First-principles data

Formula; Symmetry; Theory; Remark; Result
hexagonal Sn2Ni3Y; P6/mmm; r²SCAN; -; magnetic moment per formula unit 0.00 μB
monoclinic WRbBr6; C2/c; r²SCAN+U+rVV10; the magnetic order is undecided; magnetic moment 1.00 μB per formula unit
orthorhombic LuOCl; Pmmn; rev-vdW-DF2; -; total magnetic moment 0.00 μB/formula unit
monoclinic CoMnO4H; Pm; r²SCAN+rVV10; -; net moment 0.00 μB/formula unit
tetragonal Sn2Ir2La; P4/nmm; PBE; -; net magnetic moment 0.00 μB/formula unit
monoclinic Er2Si2O7; C2/m; PBEsol+SOC; other calculations of this phase find no net moment; total magnetic moment 5.70 μB/formula unit
monoclinic GaIr3Ni3Fe5; C2; r²SCAN; another spin order may be lower; magnetic moment 19.65 μB per formula unit
tetragonal NiCoHfSi2; I-4m2; PW91; -; net magnetic moment 0.42 μB/formula unit
rhombohedral RhSr3O6; R-3; r²SCAN; -; net moment 0.00 μB/formula unit
triclinic Bi11MnO29S6F; P1; r²SCAN; the magnetic order is undecided; total spin moment 5.00 μB/formula unit
orthorhombic Nb2TiHfO8; C222; vdW-DF-cx; another spin order may be lower; net moment 0.97 μB/formula unit
BiScS3; Pnma; rev-vdW-DF2; -; total magnetic moment 0.00 μB per formula unit
tetragonal PbF2; P42/mnm; r²SCAN; -; net moment m per formula unit 0.00 μB
trigonal GeW2Se4S; P3m1; r²SCAN; -; magnetic moment 0.00 μB per formula unit
monoclinic Os2Mg2Li4O9; C2/m; r²SCAN; -; net moment m per formula unit 6.00 μB
Mg36Ir17Au; P4/mmm; r²SCAN; -; total magnetization 0.00 μB per formula unit